First-principles data

* MgZnSe2 [P3m1], electrons: HSE06 + spin-orbit coupling highest power factor over relaxation time (with a coefficient of at least 100 microvolt per K, 600 K) 4.2 ×10¹⁰ W/(m K² s)